First-principles data

[DFT-PBEsol] KAlSeTe (I212121), +3.6% uniaxial strain along [010], other dimensions held: static relative permittivity = 11.0
[DFT (r2SCAN)] ScInGa2N4 (I-4): static relative permittivity = 11.3
[DFT (r2SCAN)] Cu₂Nd₄O₇ (#12): static relative permittivity = 22.2
[DFT-PBEsol] InSiO₃ (#162): static relative permittivity = 8.2
[DFT (r2SCAN)] SnPbNa₂Cl₆ (#146), -2% uniaxial strain along [0001]: static relative permittivity = 17.4
[r2SCAN+U+rVV10 and HSE06] Cr₂Cs₃Cl₉ (#194): static relative permittivity = 5.1
[r2SCAN+D3(BJ)] anatase (TiO₂), +1.5% uniaxial strain along [100]: static relative permittivity = 51.7; vs measured: unstrained TiO2 (anatase, I41/amd): static permittivity 31
[r2SCANh] Bi₂DyO₄Cl (#123): static relative permittivity = 23.5
[DFT-PBEsol] NbLaCa₂O₆ (#146), at 16 GPa: static relative permittivity = 16.8; vs measured: Ca(La0.5Nb0.5)O3 (alloy, perovskite, P21/c) at ambient pressure: static permittivity 23 (ceramic, microwave frequency)
[r2SCAN+D3(BJ)] ZnAgPO₄ (#82): static relative permittivity = 6.6
[DFT (r2SCAN)] InScSeS (#160): static relative permittivity = 37.4
[DFT-PBEsol] PdRb₂Se₂ (#71) (remark: doubtful): static relative permittivity = 10.0
[DFT (r2SCAN)] pyrochlore In₂Pt₂O₇: static relative permittivity = 13.1
[DFT (r2SCAN)] LaZn3P3 (P63/m) (remark: has imaginary modes): static relative permittivity = 20.3
[r2SCAN and r2SCAN+rVV10] Cs₂PoBr₆ (#225): static relative permittivity = 6.9
[DFT-PBEsol] Mg₃PbSeTe₃ (#25): static relative permittivity = 9.5
[DFT (r2SCAN)] AlKF₄ (#11): static relative permittivity = 4.9
[r2SCAN+D4] SiO₂ (#9), +1.6% biaxial strain in the (010) plane: static relative permittivity = 3.8; vs measured: unstrained SiO2 (amorphous, quartz glass): static permittivity 3.8
[DFT-PBEsol] Sr2Sc3InO8 (Cm): static relative permittivity = 21.8
[DFT (r2SCAN)] Al₂CaO₄ (#11): static relative permittivity = 9.8
[DFT (r2SCAN)] HfHgF₆ (#148) (remark: doubtful: it relaxed to a cell whose proportions differ from the given one's by over 8%): static relative permittivity = 8.6
[r2SCAN+U and HSE06] CaFe₃C₄O₁₂ (#146): static relative permittivity = 9.8
[DFT-PBEsol] Ca2PbSnO6 (P21/c): static relative permittivity = 31.4
[DFT (r2SCAN)] GaSc₃O₆ (#148): static relative permittivity = 13.9